DFT results

Compound, Symmetry, Method, Result
C4H4CuN4O6, "Pmna, No. 53", r²SCAN+rVV10, energy separation to the next valence band of the same spin 0.00 eV
Na4Cu(P3O9)2·4H2O, P-1, DFT (r2SCAN), energy separation to the next valence band of the same spin 0.92 eV; energy spacing ΔE between the α- and β-spin valence-band tops 0.69 eV
K1 Mn1 Se2, "P-1, No. 2", r²SCAN+rVV10, energy separation to the next valence band of the same spin 0.10 eV
CuMgCoO4, Imma, r²SCAN+U, energy separation to the next valence band of the same spin 0.22 eV
Li3 Pu1 S4, "P2/c, No. 13", DFT (r2SCAN), energy separation to the next valence band of the same spin 0.01 eV
Cr1 Ge1 O6 Pd1, "P42nm, No. 102", DFT (r2SCAN), energy separation to the next valence band of the same spin 0.00 eV
Ce1 La2 Rb3 Te6, "C2/m, No. 12", r²SCAN+rVV10, energy separation to the next valence band of the same spin 0.82 eV; energy spacing ΔE between the α- and β-spin valence-band tops 0.79 eV
LiMnInBr4, P21/m, r²SCAN+U+rVV10, energy separation to the next valence band of the same spin 0.16 eV